DFT results

Calculations on holes in Cu4CdZnSn2S8 [P-42m] with HSE06 + spin-orbit coupling yield a (PF/τ)_max (300 K) of 17 ×10¹⁰ W/(m K² s), a (PF/τ)_max (600 K) of 38 ×10¹⁰ W/(m K² s) and a (PF/τ)_max (900 K) of 61 ×10¹⁰ W/(m K² s).
Calculations on RuCo3Lu2 [P6_3/mmc] (double counting: fixed, kelvin: 600) with PBEsol+DMFT at 600 K with a fixed double counting yield a magnetic-ion contribution to the states at the poorer edge of the DMFT gap (0 if there is no gap or a wide band sets it) of 0.00 %.
Calculations on MgZn [Cmcm] with r²SCAN yield a shortest Zn–Zn distance of 2.57 Å and a Mg–Zn nearest-neighbor distance of 2.82 Å.
Calculations on PtK2H2F8 [P2_1/c] with r²SCAN yield an average QTAIM charge of K of 0.92 e, an average QTAIM charge of Pt of 2.01 e, an average QTAIM charge of H of 0.75 e and an average QTAIM charge of F of -0.67 e.
With r2SCAN+rVV10 shifted to the HSE06 gap, we obtain for SnAuCsSe3 [C2/m] a refractive index at 589 nm for light polarized at 18° to a of 2.49, a principal index of refraction at λ = 589 nm with vibration direction 39° from c of 2.65 and an index of refraction along b at a wavelength of 589 nm of 3.00.
Calculations on Gd4PtHg2Ga [Pmmm] (-2.25% uniaxial strain along [010]) with SevenNet-l3i5 (machine-learned potential) yield an E(ε) − E(0) of 1.327 meV/atom and a longitudinal stress in uniaxial tension (+) or compression (−) of -0.755 GPa.
Calculations on InZn2Au5 [Cmmm] with r²SCAN yield a cell volume per atom of 17.2 Å³ per atom.
With r2SCAN+U, we obtain for UB4O8 [C2/c] a m*_DOS (electrons) of 9.8 m_0, an effective conduction band density of states (300 K) of 7.7e+20 cm⁻³, a spacing of the two lowest conduction bands in the spin channel of the CBM of 0.15 eV, a ΔE from CBM to opposite-spin CBM of 1.16 eV, an effective mass of holes of 3.1 m_0 and a hole density-of-states effective mass of 2.4 m_0.
With r²SCAN, we obtain for Al2Cu4Ca3 [C2/m] an average QTAIM charge of Ca of 1.35 e, an average QTAIM charge of Cu of -1.30 e and an average QTAIM charge of Al of 0.58 e.
With r2SCAN+rVV10, we obtain for Cmcm Pd3S(001) on Fm-3m Ir(100), fit 2 a W_sep of 3.49 J m⁻² and a d_min (film–substrate) of 2.61 Å.
With r2SCAN+rVV10 with HSE06 band edges, we obtain for a film of hexagonal ZnO (11-20) on monoclinic InGa3N4 (010) [wurtzite (11-20)] a VBO (ZnO relative to InGa3N4) of -0.922 eV and a CBO (ZnO relative to InGa3N4) of -0.588 eV.
With r²SCAN, we obtain for In2Ba6O [Fm-3m] a reflectivity for light of wavelength 450 nm of 28 %, a reflectivity for light of wavelength 550 nm of 43 %, a reflectivity for light of wavelength 633 nm of 46 % and a reflectivity for light of wavelength 650 nm of 46 %.
Calculations on PdLi2H4 [I4/mmm] with GGA-PBEsol yield a lowest zone-center optical phonon frequency (negative if imaginary) of 227.2 cm-1, an orientationally averaged electronic relative permittivity ε_r,∞ of 5.153 and a directionally averaged long-wavelength refractive index of 2.270.
Calculations on cubanite (Fe2CuS3) [Pnma] with r²SCAN yield an average QTAIM charge of Cu of 0.60 e, an average QTAIM charge of Fe of 1.09 e and an average QTAIM charge of S of -0.93 e.
Calculations on sodium metaborate [I-42d] with r²SCAN (remark: doubtful) yield a directional harmonic mean hole mass ⟨1/m_h*⟩⁻¹ of 1.717 m_0.
With r²SCAN, we obtain for Pd3MnLa2As4 [P-4m2] a ρ of 7.96 g/cm^3.
Calculations on Ta2B on 4H-SiC(000-1) with r²SCAN yield an interfacial energy γ of 2.45 J m⁻².
With r²SCAN, we obtain for Li3AuS2 [Ibam] a V_zz(S) of 9.68 ×10²¹ V/m², an asymmetry parameter of the electric field gradient at S of 0.04, an absolute value of the nuclear quadrupole coupling constant of sulfur of 16.2 MHz and a highest S NQR frequency of 8.12 MHz.
Calculations on tetragonal NbP (103) on a thortveitite-type In2Si2O7 (110) substrate with r2SCAN+rVV10 yield a d_min (film–substrate) of 2.17 Å and an interface dipole of 0.213 eV.
Calculations on PdCoNb4Ti6 [I4/mmm] (+1.5% biaxial strain parallel to (110), zero out-of-plane strain) with GGA-PBEsol yield a theoretical VBM–CBM gap of 0.00 eV.
With r²SCAN, we obtain for TcTe2O6 [Pmmn] a bulk modulus B_0 of 67 GPa.
With r2SCAN+rVV10, we obtain for V4CuTe8 [F-43m] a Fermi-level DOS including spin-orbit effects of 0.26 per eV per atom.
With PET-MAD-S 1.6 (machine-learned potential), we obtain for GaIn2AsP2 [Imm2] an E_f of -0.41 eV per atom.
Calculations on AgRuAs [P4/nmm] with r²SCAN yield a V_zz(Ru) of 1.84 ×10²¹ V/m², an asymmetry parameter of the electric field gradient at Ru of 0.00, an absolute value of the nuclear quadrupole coupling constant of ruthenium of 20.5 MHz, a highest Ru NQR frequency of 6.14 MHz, a V_zz(Ag) of -9.68 ×10²¹ V/m² and an asymmetry parameter of the electric field gradient at Ag of 0.00.
With r2SCAN+DMFT at 600 K with J = 1 eV and a fixed double counting, we obtain for Fe5LaP3 [Cmcm] (j: 1.0, double counting: fixed, bands: r2scan, kelvin: 600) a magnetic-ion contribution to the states at the poorer edge of the DMFT gap (0 if there is no gap or a wide band sets it) of 0.00 %.
With the study of a defect in HSE06 (with r2SCAN's lattice and size correction), we obtain for interstitial Sc in tetragonal LaVO4 [I41/amd] a HSE06 depth of the defect's deepest level from the nearer band edge of 2.19 eV.
With r²SCAN, we obtain for the point defect Zr_La in a-La20Al20O60 (arithmetic mean over sites) (remark: the same calculation in HSE06 failed its lab check; a learned potential made the glass) a (+/0) charge transition level above the VBM of 3.67 eV, a (0/−) charge transition level above the VBM of 3.99 eV and a (+/−) charge transition level above the VBM of 3.83 eV.
Calculations on Sr4BiTe3 [Pm-3m] with r2SCAN+rVV10 yield a colour parameter L* of 47, an a* value of 0.00, a CIELAB b* of -12 and a CIELAB chroma of 12.
Calculations on USr2RbS5 [Immm] with r2SCAN+rVV10 yield a cell volume per atom of 29.6 Å³ per atom.
Calculations on AgCuF4 [I4/mcm] with r²SCAN yield an E_f of -1.54 eV per atom.
With HSE, we obtain for C14H18BrNO3S [P-1] a theoretical direct gap E_g^dir of 5.03 eV and a bandgap calculated with spin–orbit coupling (SOC) of 5.03 eV.
With r2SCAN shifted to the HSE06 gap, we obtain for Cr3MnNa3Se8 [R-3m] a static refractive index n(0) of 3.17, a high-frequency dielectric constant of 10.0, a real part of the complex refractive index at 589 nm of 3.41, a zero-frequency electronic birefringence Δn(0) of 0.579, an optical birefringence at 589 nm of 0.579 and a threshold energy for direct absorption of 1 per micrometer of 0.79 eV.